Computed values

crystal & method & remark & Kubo-Greenwood resistivity at 300 K [μΩ cm] \\
\hline
Ni–Hf–Si amorphous alloy (66 at.% Ni, 28 at.% Hf and 6 at.% Si) & r²SCAN & a learned potential made the glass & 167 \\
amorphous Ni50B35W15 & r²SCAN & a learned potential made the glass & 171 \\